Computed values

Within DFT (PBEsol), Cu2MgSiS4 [Pc] is found to have a cell volume (Z = 2) of 292.9 Å³.
MgAg3Au2 [Cmmm] was studied in r2SCAN meta-GGA, where its cell volume equals 208.3 Å³ and its number of formula units Z equals 2.
Within r2SCAN meta-GGA, Mg2Cd3S3Se2 [R3m] is found to have a volume of the unit cell (hexagonal axes, 30 atoms) of 769.7 Å³.
Within r2SCAN meta-GGA, chromium [Im-3m] is found to have a unit cell volume (2 atoms) of 26.02 Å³.
Within SevenNet-l3i5 (machine-learned potential), FeGaAl [P4_2/mmc] (remark: not the ground state) is found to have a unit cell volume of 92.56 Å³ and a number of formula units Z of 2.
CdTiSO6 [P312] was studied in r2SCAN meta-GGA, where its cell volume V (9 atoms) equals 97.24 Å³.
LaBiAl2O6 [P4_2/mcm] was studied in DFT (PBEsol), where its unit cell volume (Z = 2) equals 214.7 Å³.
Within DFT (PBEsol), 4H-germanium is found to have a unit cell volume of 182.2 Å³ and a number of atoms in the cell of 8.
Within r²SCAN-L, aluminum oxide [R-3] is found to have a unit cell volume (hexagonal axes, 30 atoms) of 267.8 Å³.
Within r2SCAN meta-GGA, PKU-5 (Al4B6O15) is found to have a volume of the unit cell (hexagonal axes) of 734.2 Å³ and a number of formula units Z of 3.
BaMgAuGe2 [F222] was studied in PET-MAD-S 1.6 (machine-learned potential), where its unit cell volume (Z = 4) equals 463.0 Å³.
Within mBEEF, BiMoN2 [R-3m] is found to have a cell volume (hexagonal axes) of 168.9 Å³ and a number of atoms in the cell of 12.
Within r²SCAN+rVV10, K2B3C3 [P321] is found to have a cell volume (8 atoms) of 180.8 Å³ and a volume per atom of 22.60 Å³.
B1 silicon carbide was studied in DFT (PBEsol), where its unit cell volume (8 atoms) equals 65.77 Å³.
Within EAM (force field), NiCu3 [Cmmm] (remark: doubtful: it relaxed to a cell whose proportions differ from the given one's by over 8%) is found to have a volume of the unit cell of 97.52 Å³ and a number of formula units Z of 2.
Ca2AlSi2 [P4/mbm] was studied in r2SCAN meta-GGA, where its unit cell volume (10 atoms) equals 215.0 Å³.